First-principles data

KTl2TaS4 in I-42m, tetragonal / r2SCAN+rVV10 / magnetic moment 0.00 μB per formula unit
K2TaNbO4 in Pmma / r2SCAN+rVV10 / magnetic moment 0.00 μB per formula unit